DFT results

formula; space group; theory; 589 nm refractive index along an indicatrix axis inclined at 38° to a; n_b(589 nm); refractive index at 589 nm at 42° to the c axis
TcO₃F; P2₁/c; r2SCAN+rVV10 shifted to the HSE06 gap; 2.10; 2.35; 2.50